Computed values

- Zn3Ni2Pd in P4/mmm, No. 123: r2SCAN+rVV10 cell volume V 73.30 Å³, number of atoms in the cell 6, volume per atom 12.22 Å³